crystal & symmetry & method & result \\
\hline
tetragonal HgSb$_2$ & I4$_1$/amd, #141 & r2SCAN+rVV10 & volume of the unit cell 320.5 Å³; number of formula units Z 4 \\
tetragonal SnNbTiHf & P4mm, #99 & HSE06 & volume of the unit cell (4 atoms) 77.83 Å³; volume per atom 19.46 Å³ \\
CdI2-type SnSe$_2$ & - & vdW-DF-cx & volume of the unit cell 77.07 Å³; number of atoms in the cell 3 \\
monoclinic AlSc$_2$BP$_4$ & Cm, #8 & PET-OMat-S (machine-learned potential) & volume of the unit cell 308.6 Å³; number of atoms in the cell 16; volume per atom 19.29 Å³ \\
orthorhombic SiP & Cmc2$_1$, #36 & r2SCAN+rVV10 & volume of the unit cell (Z = 24) 997.4 Å³ \\
trigonal Ni$_2$Ru$_5$Ge$_4$ & P3m1, #156 & MACE-MPA-0 (machine-learned potential) & volume of the unit cell (Z = 1) 155.4 Å³ \\
monoclinic V$_2$LiNaO$_6$ & C2/c, #15 & PBEsol & volume of the unit cell 540.0 Å³; number of formula units Z 4 \\
hexagonal Ag$_2$Nb & P6/mmm, #191 & HSE06 & volume of the unit cell 51.35 Å³; number of atoms in the cell 3 \\
Cu2InGaO4 & P-3m1 & PBEsol & volume of the unit cell 98.41 Å³; number of atoms in the cell 8; volume per atom 12.30 Å³ \\
tetragonal CdRb$_2$GeSe$_4$ & I-4, #82 & r2SCAN & volume of the unit cell 520.0 Å³; number of atoms in the cell 16 \\
monoclinic B$_2$NP & Cm, #8 & GFN1-xTB (tight binding) & volume of the unit cell (Z = 8) 291.2 Å³ \\
Fe5Ni2 & C2/m & PBEsol & volume of the unit cell 152.7 Å³; number of atoms in the cell 14 \\
wurtzite InAs & P6$_3$mc, #186 & PET-OMat-S (machine-learned potential) & volume of the unit cell (Z = 2) 118.8 Å³; volume per atom 29.69 Å³ \\
tetragonal V$_2$Se$_5$ & I4/mmm, #139 & revPBE & volume of the unit cell (Z = 2) 508.7 Å³ \\
W3ReSe7Te & P3m1, #156 & r2SCAN+D3(BJ) & volume of the unit cell 250.9 Å³; number of formula units Z 1 \\
2H-SiC & P63mc & RPBE & volume of the unit cell 42.91 Å³; number of atoms in the cell 4 \\
TiIrO4 & I41md & SevenNet-0 (machine-learned potential) & volume of the unit cell (Z = 4) 264.0 Å³ \\
cubic PtTiSi & F-43m, #216 & PET-MAD-S 1.6 (machine-learned potential) & volume of the unit cell 201.9 Å³; number of formula units Z 4; volume per atom 16.82 Å³ \\
monoclinic Mo$_2$InCuO$_8$ & C2/m, #12 & r2SCAN & volume of the unit cell 380.2 Å³; number of formula units Z 2; volume per atom 15.84 Å³ \\
monoclinic Ir$_3$TiO$_8$ & C2/m, #12 & PBEsol+U & volume of the unit cell 256.8 Å³; number of formula units Z 2 \\
monoclinic C$_{20}$H$_{15}$NS & P2$_1$, #4 & r2SCAN+rVV10 & volume of the unit cell 728.2 Å³; number of formula units Z 2 \\
rhombohedral Cs$_4$SSe & R-3m, #166 & r2SCAN & volume of the unit cell (hexagonal axes) 861.9 Å³; number of atoms in the cell 18 \\
tetragonal Cd$_4$MgS$_5$ & I-4m2, #119 & PET-OMat-S (machine-learned potential) & volume of the unit cell (20 atoms) 510.3 Å³ \\
monoclinic Cd$_5$Co$_2$Hf$_4$ & P2/m, #10 & r2SCAN & volume of the unit cell (11 atoms) 214.1 Å³; volume per atom 19.46 Å³ \\